Q: What does PET-MAD corrected by r2SCAN, by classical dynamics give for Li2SO4 (Cmcm, orthorhombic) (remark: the mean slope of a curved Arrhenius plot)?
A: The activation energy of Li's diffusion with 2% of its sites empty, in dynamics under a potential corrected by DFT is 1.13 eV.